DFT results

Ca₄Zn₂N (I4₁/amd) by r²SCAN => d ln M/d ln V 0.38, B 42.6 GPa
nickel(II) selenide (R3m) by r²SCAN => d ln M/d ln V 8.99, B 74.1 GPa
Ba₃MnN₃ (P6₃/m) by r²SCAN => d ln M/d ln V 0.00, B 36.4 GPa